CaPuCl6 (R-3) by r²SCAN+U → size of the spin moment per plutonium atom with spin-orbit interaction included 3.69 μ_B, total m_s (with SOC) 3.84 μB per formula unit
Tl2Mn2SnSe6 (C2/m) by r²SCAN+rVV10 → size of the spin moment per manganese atom with spin-orbit interaction included 3.95 μ_B, total m_s (with SOC) 7.99 μB per formula unit
Sr2CaBiO6 (R-3) by DFT-r2SCAN → size of the spin moment per oxygen atom with spin-orbit interaction included 0.16 μ_B, total m_s (with SOC) 1.00 μB per formula unit
TaFe2Pd8 (C2/m) by DFT-r2SCAN → size of the spin moment per tantalum atom with spin-orbit interaction included 0.15 μ_B, size of the spin moment per iron atom with spin-orbit interaction included 3.45 μ_B, total m_s (with SOC) 7.54 μB per formula unit